DFT results

When C on O's site in SrAu2O4 (I41/a) (in equilibrium with the phases into which the crystal would decompose) is calculated with r²SCAN with HSE06 band edges, the formation energy (charge 0, Fermi level at VBM) is 7.86 eV and the formation energy (charge -1, Fermi level at VBM) is 11.29 eV.
We ran r²SCAN with HSE06 band edges on H_i in CaCuSF (P4/nmm) (growth conditions most conducive to defect formation) and found that its formation energy (charge +1, Fermi level at VBM) is 1.23 eV, its formation energy (charge 0, Fermi level at VBM) is 2.44 eV and its formation energy (charge -1, Fermi level at VBM) is 4.01 eV.
We ran r²SCAN with HSE06 band edges on Mn_Mg in diopside (CaMgSi2O6) (growth conditions most conducive to defect formation) and found that its formation energy (charge +2, Fermi level at VBM) is -4.54 eV, its formation energy (charge +1, Fermi level at VBM) is -2.96 eV, its formation energy (charge 0, Fermi level at VBM) is -0.03 eV and its formation energy (charge -1, Fermi level at VBM) is 7.73 eV.
We ran r²SCAN+rVV10 with HSE06 band edges on Sn_Bi in TlBiTe2 (R-3m) (growth conditions most conducive to defect formation) and found that its formation energy (charge 0, Fermi level at VBM) is 0.33 eV and its formation energy (charge -1, Fermi level at VBM) is 0.33 eV.
We ran r²SCAN+rVV10 with HSE06 band edges on interstitial H in CaAl2Te4 (P4/nbm) (in the growth that favours it most) and found that its formation energy (charge +1, Fermi level at VBM) is 0.89 eV and its formation energy (charge -1, Fermi level at VBM) is 3.29 eV.
When Se_Br in CuAlBr4 (P-42c) (in equilibrium with the competing phases the host would decompose into) is calculated with r²SCAN+rVV10 with HSE06 band edges (remark: further charges may be stable), the formation energy (charge 0, Fermi level at VBM) is 1.06 eV and the formation energy (charge -1, Fermi level at VBM) is 2.93 eV.
When C_O in SrBe3O4 (P-62c) (defect at 2d (2/3, 1/3, 0.25), optimal synthesis conditions for its formation) is calculated with r²SCAN with HSE06 band edges (remark: further charges may be stable), the formation energy (charge +4, Fermi level at VBM) is -3.26 eV, the formation energy (charge +3, Fermi level at VBM) is -2.27 eV, the formation energy (charge +2, Fermi level at VBM) is -0.62 eV, the formation energy (charge +1, Fermi level at VBM) is 1.27 eV, the formation energy (charge 0, Fermi level at VBM) is 3.40 eV and the formation energy (charge -1, Fermi level at VBM) is 7.33 eV.
We ran r²SCAN with HSE06 band edges on Ca_i in CaMg2N2 (P-3m1) (growth conditions most conducive to defect formation) (remark: further charges may be stable) and found that its formation energy (charge +1, Fermi level at VBM) is 3.94 eV and its formation energy (charge 0, Fermi level at VBM) is 7.18 eV.
We ran r²SCAN with HSE06 band edges on As_S in FePS (P2_1/c) (growth conditions most conducive to defect formation) (remark: further charges may be stable) and found that its formation energy (charge +1, Fermi level at VBM) is 0.37 eV, its formation energy (charge 0, Fermi level at VBM) is 1.03 eV and its formation energy (charge -1, Fermi level at VBM) is 1.64 eV.
When C_O in NASICON-type RbZr2(PO4)3 (Wyckoff position 36f (0.05, 0.21, 0.2), at the chemical potential limit most favorable to the defect) is calculated with r²SCAN with HSE06 band edges (remark: further charges may be stable), the formation energy (charge -2, Fermi level at VBM) is 13.15 eV.
When N_S in PtS2 (R-3m) (growth conditions most conducive to defect formation) is calculated with r²SCAN+rVV10 with HSE06 band edges, the formation energy (charge +1, Fermi level at VBM) is 3.74 eV, the formation energy (charge 0, Fermi level at VBM) is 3.72 eV and the formation energy (charge -1, Fermi level at VBM) is 5.10 eV.
We ran r²SCAN with HSE06 band edges on O_i in NaPr(SeO4)2 (P-1) (in equilibrium with the competing phases the host would decompose into) and found that its formation energy (charge +2, Fermi level at VBM) is 0.15 eV, its formation energy (charge +1, Fermi level at VBM) is 0.59 eV, its formation energy (charge 0, Fermi level at VBM) is 2.86 eV, its formation energy (charge -1, Fermi level at VBM) is 5.40 eV and its formation energy (charge -2, Fermi level at VBM) is 8.82 eV.